{"compound": "BaSc7Sb4S4", "space_group": "No. 47", "method": "PBEsol", "V/N [Å3/atom]": 22.2}
{"compound": "GeNb2O6", "space_group": "No. 9", "system": "T = 300 K", "method": "r2SCAN", "frequency at 50% cumulative lattice thermal conductivity [cm^-1]": 56, "frequency at 90% cumulative lattice thermal conductivity [cm^-1]": 171}
{"compound": "IrVO5", "space_group": "No. 15", "method": "r²SCAN+U", "bulk modulus B [GPa]": 66}
{"compound": "YTaGe(100) surface", "space_group": "No. 129", "system": "d_slab = 10.0 Å", "method": "HSEsol+SOC", "DOS within ~0.2 eV of E_F [states/eV per atom]": 0.594}
{"compound": "MgZr2As2", "space_group": "No. 127", "method": "PBEsol", "DOS within ~0.4 eV of E_F [states/eV per atom]": 0.557}
{"compound": "TaNi6Ga", "space_group": "No. 123", "method": "MACE-MPA-0 (machine-learned potential)", "formation energy from the elements [eV per atom]": -0.37}
{"compound": "TaPt5Cu2", "space_group": "No. 139", "method": "r2SCAN", "C11 [GPa]": 352, "C12 [GPa]": 178, "C13 [GPa]": 207, "C33 [GPa]": 277, "C44 [GPa]": 116, "C66 [GPa]": 120}
{"compound": "Zn2GeSiN4", "space_group": "P21", "method": "r2SCAN", "remark": "signs depend on the cell's orientation", "piezoelectric matrix element d34 (strain-charge form) [pC/N]": -2.7, "piezoelectric matrix element d36 (strain-charge form) [pC/N]": 0.1}